Calculated properties

We ran PET-OMat-S (machine-learned potential) on cubic MgRuCuSn (F-43m, cubic) and found that its unit-cell volume (Z = 4) is 255.9 Å³.